First-principles data

Br3LiPb3Se4Si [P63], As-for-Se substitution
functional: r²SCAN, against HSE06's band edges
defect's classical barrier to capture: 1.80 eV